Calculated properties

When Zr–Cu–Al–Ni metallic glass (55 at.% Zr, 30 at.% Cu, 10 at.% Al and 5 at.% Ni) is calculated with r2SCAN (remark: a learned potential made the glass; this method failed its lab check), the total thermal conductivity (100 K) is 1.87 W/(m K), the total thermal conductivity (150 K) is 2.63 W/(m K), the total thermal conductivity (200 K) is 3.36 W/(m K), the total thermal conductivity (250 K) is 4.08 W/(m K), the total thermal conductivity (400 K) is 6.26 W/(m K) and the total thermal conductivity (500 K) is 7.75 W/(m K).
We ran r2SCAN on Ni–Ta–Al–Si metallic glass (55 at.% Ni, 20 at.% Ta, 10 at.% Al and 15 at.% Si) (remark: a learned potential made the glass; this method failed its lab check) and found that its total thermal conductivity (100 K) is 1.69 W/(m K), its total thermal conductivity (150 K) is 2.40 W/(m K), its total thermal conductivity (200 K) is 3.07 W/(m K), its total thermal conductivity (250 K) is 3.72 W/(m K), its total thermal conductivity (400 K) is 5.67 W/(m K) and its total thermal conductivity (500 K) is 7.00 W/(m K).